tetragonal LiHgPb2 (P4/mmm, #123) by DFT-r2SCAN -> cell volume V (Z = 4) 397.4 Å³, volume per atom 24.84 Å³
orthorhombic Hf3Co2Cu2Au (Ama2, #40) by PET-OMat-S (machine-learned potential) -> unit cell volume 512.0 Å³, number of formula units Z 4
monoclinic C6H9InF3NO (P21/c, #14) by r2SCAN+D3(BJ) -> volume of the unit cell (84 atoms) 842.9 Å³
orthorhombic CsPO3 (P212121, #19) by r2SCAN0 -> conventional cell volume (20 atoms) 369.0 Å³